Calculated properties

As1 Hf1 Sb1 Zr1 (space group P-6m2, No. 187) | DFT (r2SCAN) | single-crystal elastic constant C11 169 GPa | single-crystal elastic constant C12 79.9 GPa | single-crystal elastic constant C13 92.2 GPa | single-crystal elastic constant C33 190 GPa | single-crystal elastic constant C44 110 GPa
BiSnMoO6 (space group P42nm) | r2SCAN+U | single-crystal elastic constant C11 223 GPa | single-crystal elastic constant C12 160 GPa | single-crystal elastic constant C13 121 GPa | single-crystal elastic constant C33 313 GPa | single-crystal elastic constant C44 57.1 GPa | single-crystal elastic constant C66 162 GPa
Ga2 Ru1 Y1 (space group P21/m, No. 11) | DFT (r2SCAN) | single-crystal elastic constant C44 61.0 GPa | single-crystal elastic constant C55 42.5 GPa | single-crystal elastic constant C66 61.3 GPa | single-crystal elastic constant C15 -2.9 GPa | single-crystal elastic constant C25 7.4 GPa | single-crystal elastic constant C35 -1.5 GPa
Ag1 O4 S1 (space group P-1, No. 2) | DFT (r2SCAN) | single-crystal elastic constant C45 9.4 GPa | single-crystal elastic constant C46 -14.8 GPa | single-crystal elastic constant C56 -8.1 GPa